First-principles data

* Al10TaW in P312: r2SCAN+rVV10 density of electronic states g(E) within roughly 0.4 eV on either side of the Fermi level 0.349 states/eV per atom
* PtSrF6 in P-31c: r2SCAN elastic stiffness C11 23.8 GPa, elastic stiffness C12 11.3 GPa, elastic stiffness C13 15.1 GPa, elastic stiffness C33 39.6 GPa, elastic stiffness C44 13.1 GPa, elastic stiffness C15 -8.2 GPa
* PuAuKSe3 in Cmcm: r2SCAN+rVV10 calculated band gap 0.16 eV
* PtCo2Ir (11-20) surface in R-3m, 4.0 Å film: HSE06 (remark: doubtful) workfunction 4.16 eV
* L12 titanium trialuminide (111) surface, 4.6 Å film: r2SCAN surface energy γ 1.37 J/m²
* ZrLu2O5 in C2/c: HSE06 crystal density 7.879 g cm⁻³, ⟨d_NN⟩ 2.103 Å, cell length a 11.45 Å, unit-cell edge length b 5.474 Å, cell parameter along the c axis 7.594 Å, lattice angle β of the conventional cell 112.6 °
* Al2Zn4Zr3 in C2/m: r2SCAN elastic stiffness C46 6.1 GPa
* orthorhombic Mo2C(010) on a monoclinic ZnV2O6(001) substrate: r2SCAN+rVV10 with HSE06 band edges (remark: this method failed a lab check: a barrier's change between two metals on one substrate) Φ_Bn 0.807 eV, Φ_Bp 2.78 eV
* IrNi3La4 in Pm: r2SCAN formation energy from the elements -0.40 eV atom⁻¹
* Sc3O2S2 in C2/m: r2SCAN average volume of scandium atoms by Bader partitioning 9.7 Å^3, average volume of oxygen atoms by Bader partitioning 14.3 Å^3, average volume of sulfur atoms by Bader partitioning 26.9 Å^3
* Ba4AgAu in P4/mmm: r2SCAN asymmetry parameter η of the Ba EFG tensor 0.47, asymmetry parameter η of the Ag EFG tensor 0.00
* YInO3 in Pnma: HSE06 optical dielectric constant 4.02, RI 2.01, optical birefringence 0.040, normal-incidence reflectance below the band gap 0.112, electronic polarizability 7.74 Å³ per formula unit